Calculated properties

We ran r2SCAN+U on CrSbSiO6 (No. 163) and found that its total magnetic moment is 0.00 μB/formula unit.

We ran HSE on Na2CuO2 (sodium copper oxide) (No. 36) (remark: the magnetic order is undecided) and found that its total magnetic moment is 1.0 μB/formula unit.

When HfTa2VO6 (P-1) is calculated with GGA-PBE, the total magnetic moment is 0.00 μB/formula unit.

When BaSr2SnSeS3 (No. 8) is calculated with r2SCAN+rVV10, the total magnetic moment is 0.00 μB/formula unit.

When Be6PbGe5P12 (No. 1) is calculated with r²SCAN, the total magnetic moment is 0.00 μB/formula unit.

When Y2MnFeO6 (yttrium manganese iron oxide) (No. 14) is calculated with r²SCAN (remark: the magnetic order is undecided), the total magnetic moment is 1.0 μB/formula unit.

We ran r²SCAN on intermetallic CoBe3 (No. 139) and found that its total magnetic moment is 1.0 μB/formula unit.

We ran GGA-PBEsol on TbCrSi (terbium chromium silicide) (No. 129) (remark: 4f moments left out) and found that its total magnetic moment is 0.00 μB/formula unit.

We ran r²SCAN on W3O7 (tungsten oxide) (No. 143) and found that its total magnetic moment is 0.63 μB/formula unit.

We ran r²SCAN on NaSb(CO3)2 (No. 148) and found that its total magnetic moment is 0.00 μB/formula unit.

When LaMgSiO4F (C2/c) is calculated with r2SCAN+rVV10, the total magnetic moment is 0.00 μB/formula unit.

When TiTa2NbO8 (Cmmm) is calculated with r²SCAN (remark: another spin order may be lower), the total magnetic moment is 2.39 μB/formula unit.

We ran r²SCAN on NbNi4As2 (niobium nickel arsenide) (No. 136) and found that its total magnetic moment is 0.00 μB/formula unit.

We ran r²SCAN on intermetallic Fe2Co (No. 164) and found that its total magnetic moment is 7.32 μB/formula unit.

When SrSnS2 (strontium tin sulfide) (No. 14) is calculated with r2SCAN+rVV10, the total magnetic moment is 0.00 μB/formula unit.

When ZrW3Re4N12 (zirconium tungsten rhenium nitride) (No. 12) is calculated with GGA-PBEsol, the total magnetic moment is 0.00 μB/formula unit.

We ran GGA-PBE on KPt3AlSi (potassium platinum aluminum silicide) (No. 187) and found that its total magnetic moment is 0.00 μB/formula unit.

When intermetallic NbRu2Fe (No. 123) is calculated with r²SCAN (remark: other calculations of this phase find no net moment), the total magnetic moment is 4.52 μB/formula unit.

When Cr2AlNbSe6 (chromium aluminum niobium selenide) (No. 146) is calculated with LAK (remark: another spin order may be lower), the total magnetic moment is 4.00 μB/formula unit.

When PbFe4As10O22 (No. 2) is calculated with r2SCAN+U+rVV10, the total magnetic moment is 0.00 μB/formula unit.

We ran r2SCAN+rVV10 on BaCu2ZnSe3 (barium copper zinc selenide) (No. 131) and found that its total magnetic moment is 0.00 μB/formula unit.

When NiVOF5 (No. 7) is calculated with r2SCAN+U+rVV10, the total magnetic moment is 0.00 μB/formula unit.

When Sc(NH2)3 (No. 2) is calculated with r2SCAN+D3, the total magnetic moment is 0.00 μB/formula unit.

We ran r²SCAN on Sc5Cl4F11 (No. 123) and found that its total magnetic moment is 0.00 μB/formula unit.

When Be2PN3 (No. 36) is calculated with r²SCAN, the total magnetic moment is 0.00 μB/formula unit.

We ran r²SCAN on DyMnSi (dysprosium manganese silicide) (No. 62) (remark: 4f moments left out) and found that its total magnetic moment is 0.00 μB/formula unit.

We ran r²SCAN on InAsCrO6 (No. 149) (remark: another spin order may be lower) and found that its total magnetic moment is 2.00 μB/formula unit.

When Zr2Nb2MoN6 (Cmcm) is calculated with r²SCAN, the total magnetic moment is 0.00 μB/formula unit.

When trirutile Cr2MoO6 is calculated with r2SCAN+U, the total magnetic moment is 0.00 μB/formula unit.

When CrMn2BSi (I4/mcm) is calculated with GGA-PBE (remark: another spin order may be lower), the total magnetic moment is 3.99 μB/formula unit.

We ran r2SCAN+rVV10 on Lu2PClF (No. 164) and found that its total magnetic moment is 0.00 μB/formula unit.

We ran r2SCAN+rVV10 on Y2S3 (yttrium sulfide) (No. 62) and found that its total magnetic moment is 0.00 μB/formula unit.